Simulation summary

When C24H24N6O8S2Zn (P-1) is calculated with r²SCAN+rVV10, the unit cell volume (Z = 1) is 583.7 Å³.

When rock-salt PbSe (Fm-3m) is calculated with PET-MAD-S 1.6 (machine-learned potential), the unit cell volume is 236.7 Å³ and the number of formula units Z is 4.

We ran r²SCAN+rVV10 on Ge3Se (Cmcm) and found that its unit cell volume (16 atoms) is 323.8 Å³.

When Bi2Ga4O9 (P21212) is calculated with r²SCAN, the unit cell volume is 390.3 Å³ and the number of formula units Z is 2.

We ran r²SCAN+rVV10 on C28H28P6 (P-1) and found that its unit cell volume (62 atoms) is 652.9 Å³ and its volume per atom is 10.53 Å³.

When Cu3Zn7 (C2) is calculated with GGA-PBE, the unit cell volume is 273.6 Å³ and the number of formula units Z is 2.

When CaO4Sr3 (Pm-3m) is calculated with r²SCAN+rVV10, the unit cell volume is 129.9 Å³ and the number of atoms in the cell is 8.

When TbRe2SiC (Cmcm) is calculated with r²SCAN, the unit cell volume is 310.4 Å³ and the number of formula units Z is 4.